First-principles data

Within PET-OMat-S (machine-learned potential), GaW4GeC2 in P-6m2 is found to have a lowest optical phonon frequency at Γ (imaginary shown as negative) of 48.99 cm^-1.
Within DFT (r2SCAN), Al6CuRh5 in Immm is found to have a shortest Cu–Al bond length of 2.56 angstrom and a shortest Rh–Al bond length of 2.57 angstrom.
Within r²SCAN+U, V2Mn5Pb3O16 in P-3m1 is found to have a ΔE_hull of 0.0 meV/atom, a calculated density of 6.43 g/cm³ and an E_form (SOC) of -1.962 eV per atom.
Within DFT (r2SCAN), KAtO3 in R3m is found to have a computed energy band gap of 1.66 eV.
Bi4S4I3Cl in P3m1 was studied in rVV10 (remark: doubtful), where its orientationally averaged effective hole mass (harmonic average) equals 0.614 mₑ.
Within r²SCAN+rVV10, a chemically disordered alloy of Pb0.933Ru0.067Te in Fm-3m is found to have a cell volume per atom of 33.1 Å^3/atom.
Ag4InGa in C2/m was studied in DFT (r2SCAN), where its principal component of the electric field gradient at the gallium site equals 6.18 ×10²¹ V/m², its asymmetry parameter of the electric field gradient at Ga equals 0.30, its Ga quadrupolar coupling constant C_Q (absolute value) equals 25.6 MHz and its Ga NQR frequency ν_NQR (highest line) equals 13.0 MHz.
Ni(OH)2 (nickel dihydroxide) in Cm was studied in r²SCAN+U, where its E(VB) − E(VB−1) in the spin channel of the valence-band maximum equals 0.15 eV.
Within DFT (r2SCAN), Ni14CrMo in P4/mmm is found to have a Cr magnetic moment of -2.65 Bohr magnetons.
Within DFT (r2SCAN), Gd2O2(CN2) (gadolinium oxycarbodiimide) in P-3m1 is found to have a Curie–Weiss temperature of -24 K.
Ag2Mg3Sc4 in C2/m was studied in DFT (r2SCAN), where its principal component of the electric field gradient at the silver site equals 4.53 ×10²¹ V/m² and its asymmetry parameter of the electric field gradient at Ag equals 0.69.
LiTi2(PO4)3 (LTP) in R-3c was studied in r²SCAN shifted to the HSE06 gap, where its n(0) equals 1.82, its high-frequency dielectric constant equals 3.32, its real part of the complex refractive index at 589 nm equals 1.87, its static electronic birefringence equals 0.002, its optical birefringence at 589 nm equals 0.005 and its Abbe number equals 24.
Within DFT (PBEsol), Ba2P2O7 in C2/m is found to have an orientationally averaged effective hole mass (harmonic average) of 2.761 mₑ and a median photon energy of the optical transitions of 11.38 eV.
Within r²SCAN+rVV10, melt-quenched amorphous LaTaHfBiOx (La:Ta:Hf:Bi = 50:19:17:14) (remark: a learned potential made the glass) is found to have a Cahill-Pohl lower limit to the thermal conductivity at room temperature of 0.69 W m⁻¹ K⁻¹, a glass-limit thermal conductivity from Cahill's formula for T ≫ Θ_D of 0.73 W m⁻¹ K⁻¹, a speed of sound (longitudinal) of 4.05 km/s and a transverse acoustic velocity of 2.03 km/s.
MoTa3S8 in Cm was studied in hybrid DFT (HSE06), where its computed energy band gap equals 0.00 eV.
Within DFT (PBEsol), SrO2 (strontium dioxide) in Pnma is found to have a formation energy per atom of -1.98 eV per atom. Measurements on SrO2 (I4/mmm) find a formation enthalpy of -630.9 kJ/mol (298 K).
RuTbSr2O6 in P21/c was studied in DFT (r2SCAN), where its shear modulus G equals 71.5 GPa, its modulus of elasticity equals 185 GPa, its Poisson's ratio σ equals 0.29, its calculated density equals 6.40 g/cm³, its K equals 150 GPa and its universal anisotropy factor A_U equals 0.37.
Within DFT (r2SCAN), Ti2HfN2 in Immm is found to have a total magnetic moment per atom of 0.00 μB/atom.
Within DFT (r2SCAN), Ca2Se3O8 in P-1 is found to have a bulk modulus B_0 of 40 GPa.
MoVB3 in C2/m (2 + 2 superlattice) was studied in DFT (r2SCAN), where its calculated density equals 6.763 g/cm³, its average nearest-neighbor distance ⟨d_NN⟩ equals 1.960 angstrom, its lattice constant a equals 18.74 angstrom, its b equals 3.100 angstrom, its unit cell dimension c equals 6.063 angstrom and its β angle of the conventional unit cell equals 90.09 deg.
ErYO4H2 in Pm was studied in DFT (r2SCAN), where its formation energy per atom equals -2.90 eV per atom.
Within DFT (r2SCAN), Ti3ZrN4 in Pm-3m is found to have an electronic DOS at the Fermi energy of 0.41 per eV per atom.
RhIr (110) in Pmmn (8.8 Å film) was studied in DFT (PBEsol), where its surface formation energy equals 2.59 J m⁻².
a-Zr–Al–Si (51 at.% Zr, 28 at.% Al and 21 at.% Si) was studied in DFT (r2SCAN) (remark: a learned potential made the glass), where its mass density (ρ) equals 5.178 g/cm³, its mean coordination number (MCN) equals 11.693, its mean bond distance equals 2.998 angstrom and its formation energy relative to the pure elements equals -0.489 eV per atom.